DFT results

Formula & Symmetry & System & Theory & Remark & Result \\
\hline
Au2 Ca1 In1 & Fm-3m & - & rSCAN & - & enthalpy of formation -0.64 eV atom⁻¹ \\
Ba3 Ga2 Si3 & Cmcm & - & DFT-HSE06 & - & computed bandgap energy 0.00 eV \\
Cs1 Mn5 Se8 & C2/m & - & DFT-r2SCAN & - & mean atomic volume 23.1 Å³/atom \\
Nb1 Ni2 Zn1 & P4/mmm & - & DFT-r2SCAN & - & DOS at E_F 0.56 per eV per atom \\
Ag1 Cd1 K1 Se2 & Cmme & - & r²SCAN+rVV10 & - & Cd-site V_zz 4.50 ×10²¹ V/m²; EFG asymmetry (Cd) 0.96; Se-site V_zz 9.61 ×10²¹ V/m²; EFG asymmetry (Se) 0.63 \\
Sb in place of Si at the interface of NiSi(212) on Si(001) & - & 1.69×10¹⁴ per cm² & DFT-r2SCAN & a lone dopant may differ; an idealized interface; this method failed its lab check & n-type Schottky barrier height 0.40 eV; Schottky barrier height to p-type material, φ_Bp 0.38 eV \\
AuSi2P3 & Cc & temperature: 300 & r²SCAN+rVV10 & - & maximum directional lattice thermal conductivity at room temperature from the Boltzmann transport equation with r2SCAN 7.78 W/m·K; κ_L (avg., isotopically pure, 300 K, r2SCAN-BTE) 7.04 W/m·K; four-phonon (4ph) share of scattering among the phonons responsible for heat transport at room temperature from the Peierls–Boltzmann equation in r2SCAN 10.9 %; phonon MFP at 50% of cumulative κ_L at room temperature from the Boltzmann transport equation with r2SCAN 232.3 nm; a-axis lattice thermal conductivity at room temperature (r2SCAN, phonon BTE) 7.43 W/m·K; b-axis lattice thermal conductivity at room temperature from the Boltzmann transport equation with r2SCAN 6.13 W/m·K \\
C1 Cr6 N2 & P-31m & dilute limit of Cu doping & DFT-r2SCAN & it replaces Cr; with a chemical potential of 0.0 eV for the replaced atom & solution energy relative to the elemental solute 1.14 eV \\
ordered Ba0.375Sr0.625Sn2 & Pm & - & AM05 & - & computed bandgap energy 0.00 eV \\
Pd5 Se8 & F-43m & - & DFT-r2SCAN & - & interband contribution to ε_2 at 3 eV 13; interband contribution to ε_2 at 5 eV 3.7 \\
Na(N2H4)2(BH4) & Cc & - & DFT-r2SCAN & - & elastic constant C11 25.8 GPa; elastic constant C12 11.2 GPa; elastic constant C13 6.6 GPa; elastic constant C22 21.3 GPa; elastic constant C23 7.1 GPa; elastic constant C33 24.9 GPa \\
Bi1 Na4 Sb3 Te8 & R-3m & - & r²SCAN+rVV10 & - & Bader volume averaged over Na sites 10.3 Å³; Bader volume averaged over Bi sites 26.0 Å³; Bader volume averaged over Sb sites 25.0 Å³; Bader volume averaged over Te sites 45.0 Å³ \\
Al4 O9 Rh2 & P-3c1 & - & DFT-r2SCAN & - & G 143 GPa; Young's modulus 361 GPa \\
Ta6 Zn7 & R-3m & - & DFT-r2SCAN & - & one-dimensional rms displacement of Ta atoms at 298 K 0.058 Å; one-dimensional rms displacement of Zn atoms at 298 K 0.069 Å \\
Pnma Sb2Se3(100) on F-43m ZnSe(110) & - & - & r²SCAN+rVV10 with HSE06 band edges & - & barrier height for holes going from Sb2Se3 to ZnSe -0.115 eV; barrier height for electrons going from ZnSe to Sb2Se3 -1.12 eV \\
Bi1 Mn1 S5 Sr2 & Cmc21 & - & DFT-r2SCAN & - & electron occupation of the 6s subshell per bismuth atom 1.9; Bi 6s-band center vs. VBM (occupied states) -10.05 eV; electron occupation of the 6p subshell per bismuth atom 2.2; electron occupation of the 3d subshell per manganese atom 5.3; Mn 3d-band center vs. VBM (occupied states) -2.72 eV; electron occupation of the 3p subshell per sulfur atom 5.0 \\
Bi2 O1 S2 & Cmc21 & - & DFT-PBEsol & - & mean atomic volume 21.7 Å³/atom \\
Dy2O3 & Ia-3 & interstitial Cr & DD-RSH-CAM & further charges may be stable; 4f levels left out & (4+/3+) defect level above the top of the valence band 0.76 eV; (4+/3+) defect level below the bottom of the conduction band 6.15 eV; (3+/2+) defect level above the top of the valence band 3.99 eV; (3+/2+) defect level below the bottom of the conduction band 2.92 eV \\
P4/mbm Nb3Si2(110) on Imma Ca3GeO(100) & - & - & r²SCAN+rVV10 & - & minimum interfacial distance 2.71 Å; interfacial dipole 2.88 eV \\
orthorhombic ZnAs(001) deposited on anosovite-type Ta3N5(001) & - & - & r²SCAN+rVV10 & - & interfacial work of separation 1.31 J/m^2; minimum interfacial distance 1.97 Å; interfacial dipole 1.01 eV \\
β-germanium disulphide & P21/c & - & r²SCAN+rVV10 & - & electron occupation of the 4s subshell per germanium atom 1.2; Ge 4s-band center vs. VBM (occupied states) -9.64 eV; electron occupation of the 4p subshell per germanium atom 2.2; electron occupation of the 3p subshell per sulfur atom 4.5; S 3p-band center vs. VBM (occupied states) -2.07 eV \\
Au1 V1 & Pmma & - & PET-MAD-S 1.6 (machine-learned potential) & - & arithmetic mean of the Voigt and Reuss shear moduli 81.11 GPa; Young's modulus (Voigt–Reuss–Hill average) 213.0 GPa; ν_VRH 0.313; longitudinal acoustic velocity (polycrystalline average) 4.676 km s⁻¹; polycrystalline shear wave velocity 2.438 km s⁻¹; θ_D from the mean sound velocity 328.7 K \\
Co1 K2 O6 Pt2 & C2/m & - & r²SCAN+U & - & valence-band effective DOS at room temperature 5.7e+20 per cm³; energy separation to the next valence band of the same spin 0.00 eV; energy distance to the opposite-spin VBM 0.08 eV \\
Bi1 Mg6 Sn5 & Immm & - & DFT-r2SCAN & - & optical reflectivity R at 450 nm 70 %; optical reflectivity R at 550 nm 67 %; optical reflectivity R at 633 nm 71 %; optical reflectivity R at 650 nm 72 % \\
Au1 Lu1 Se3 Sr1 & P21/m & - & r²SCAN+rVV10 & - & formation energy relative to the convex hull 52 meV atom⁻¹; cohesive energy 4.73 eV atom⁻¹; volumetric mass density 7.78 g cm⁻³; formation enthalpy with spin-orbit coupling -1.647 eV atom⁻¹ \\
F6 Na1 Tl2 W1 & C2/m & - & r²SCAN+U & - & electron occupation of the 2p subshell per fluorine atom 5.6; F 2p-band center vs. VBM (occupied states) -4.97 eV \\
As2 La1 Zr1 & R-3m & - & DFT-r2SCAN & - & enthalpy of formation -1.55 eV atom⁻¹ \\
Sr2SnO4 (distrontium stannate) & Pbam & - & DFT-r2SCAN & without LO-TO splitting & maximum zone-center phonon frequency (no LO-TO splitting) 604 cm⁻¹ \\
AlSbO4 (aluminium antimonate) & I41md & temperature: 300 & DFT-HSE06 & - & c-axis κ_l at room temperature obtained by solving the BTE at the HSE06 level 31.00 W/m·K \\
La5Sc4Ga4 & I4/m & - & DFT-r2SCAN & - & Bader volume averaged over La sites 29.2 Å³; Bader volume averaged over Sc sites 17.0 Å³; Bader volume averaged over Ga sites 36.4 Å³ \\
Cu4 Sn1 Zn8 & C2/m & neutral Zn vacancy defect (14-fold site), 26-atom host supercell & HISS & - & DOS within ~0.4 eV of E_F 0.236 states/eV per atom \\
As1 Sb3 Sn2 Zn2 & C2 & - & r²SCAN+SOC & The undoped crystal's own electrons and holes change the coefficient by 10 μV/K or more up to 10¹⁸ per cm³ at 300 K, up to 10¹⁹ at 600 K and up to 10²⁰ at 900 K, and the second set's often at heavier doping and lower temperature too. Those values, of which some even have their sign reversed, hang on the gap, and on giving electrons and holes the same relaxation time. r2SCAN usually makes a gap too narrow. HSE06 gives these bands a gap of 0.35 eV & undoped conductivity σ divided by scattering time τ at room temperature 0.20 ×10¹⁸ per Ω m s; undoped conductivity σ divided by scattering time τ at 600 K 1.1 ×10¹⁸ per Ω m s; undoped conductivity σ divided by scattering time τ at 900 K 2.8 ×10¹⁸ per Ω m s \\